r²SCAN gives orthorhombic SrAgScSe3 (Pnma, #62) a m_h* (∥ b) of 0.30 m_e, a hole effective mass along [001] of 1.3 m_e and a hole eff. mass (a direction) of 1.8 m_e. r²SCAN gives orthorhombic Ce2CoTiS5 (Cmc21, #36) a hole eff. mass (a direction) of 0.77 m_e, a hole effective mass along [001] of 2.1 m_e and a m_h* (∥ b) of 4.0 m_e. r2SCAN+rVV10 gives monoclinic C14H8O2 (P21/c, #14) a m_h* (∥ b) of 3.8 m_e and an effective mass of holes at 3° to the c-axis of 10 m_e. r2SCAN+rVV10 predicts that monoclinic KTc2O2F9 (P2/c, #13) has an effective mass of holes at 2° to the a-axis of 5.2 m_e. r2SCAN+rVV10 gives orthorhombic Rb2SnBr3Cl (Immm, #71) a m_h* (∥ b) of 0.095 m_e and a hole eff. mass (a direction) of 0.15 m_e. r2SCAN+U gives monoclinic Sr4VMoO8 (C2/m, #12) an effective hole mass m_h parallel to [101] of 1.1 m_e, an effective hole mass m_h parallel to [10−1] of 14 m_e and a m_h* (∥ b) of 15 m_e. r²SCAN predicts that monoclinic Na2TiSe3 (C2/m, #12) has a hole eff. mass (a direction) of 0.27 m_e, a m_h* (∥ b) of 0.74 m_e and an effective hole mass along the ab-plane normal of 5.1 m_e. r2SCAN+U+rVV10 predicts that rhombohedral CsKV2Cl8 (R-3, #148) has a m_h* (ab plane) of 17 m_e and a hole effective mass along [001] of 11 m_e. r²SCAN predicts that rhombohedral Ba2La4Ti5O18 (R3m, #160) has a m_h* (ab plane) of 3.5 m_e and a hole effective mass along [001] of 3.5 m_e. r2SCAN+rVV10 gives monoclinic K2Ge3Cl8 (C2/m, #12) a m_h* (∥ b) of 2.2 m_e, an effective mass of holes at 3° to the c-axis of 7.4 m_e and a m* of holes at 3° from the normal to (100) of 21 m_e. r²SCAN predicts that monoclinic MgGa2O4 (magnesium gallate) (Cm, #8) has a m* of holes at 5° from the normal to (100) of 3.1 m_e, a m_h* (∥ b) of 7.7 m_e and an effective mass of holes at 5° to the c-axis of 16 m_e. r2SCAN+rVV10 gives triclinic C6H8B2O4 (P-1, #2) an effective mass of holes at 7° to the a-axis of 0.74 m_e and a hole effective mass m_h* at 7° from [010] of 2.4 m_e. r2SCAN+U gives Sr4Fe3WO12 (P4/mmm) a m_h* (ab plane) of 2.3 m_e and a hole effective mass along [001] of 0.35 m_e. r2SCAN+rVV10 gives orthorhombic K2CuP (Cmcm, #63) a hole effective mass along [001] of 2.5 m_e, a m_h* (∥ b) of 2.8 m_e and a hole eff. mass (a direction) of 5.0 m_e. r2SCAN+rVV10 gives monoclinic ZnBeTe2 (Cm, #8) a m_h* (∥ b) of 0.30 m_e, a m_h* at 11° from [10−1] of 0.90 m_e and a m_h* (30° from c*) of 1.0 m_e. r²SCAN gives orthorhombic CuCrZrS4 (Imma, #74) a m_h* (∥ b) of 0.77 m_e, a hole eff. mass (a direction) of 0.78 m_e and a hole effective mass along [001] of 0.88 m_e.